First-principles data

triclinic OsW2Te4 in P-1 (temperature: 600, bands: hse06, carriers: holes, doping: 19) was studied in AMSET without the carriers' screening of phonons (r²SCAN's bands fitted to HSE06's, with spin-orbit coupling), where its polar optical phonon scattering rate of holes in the pure crystal at 600 K equals 10.4 per ps and its Seebeck coefficient calculated with AMSET at 600 K and a hole concentration of 10¹⁹ cm⁻³ equals 356 μV K⁻¹.